* tetragonal Ta2RuH [I4/mcm]: DFT-PBEsol clean-limit coherence length 19 nm, λ⟨ω²⟩ 651 meV², superconducting gap variation over the Fermi surface 43 %, London penetration depth λL in the clean limit 75 nm, electron-phonon-coupling-weighted log-average phonon energy 13.7 meV
* orthorhombic WRe2B [Cmcm]: DFT-PBEsol clean-limit coherence length 514 nm, λ⟨ω²⟩ 298 meV², London penetration depth λL in the clean limit 55 nm, electron-phonon-coupling-weighted log-average phonon energy 18.9 meV
* tetragonal GeAs: DFT-PBEsol clean-limit coherence length 1603 nm, λ⟨ω²⟩ 142 meV², London penetration depth λL in the clean limit 30 nm, electron-phonon-coupling-weighted log-average phonon energy 15.1 meV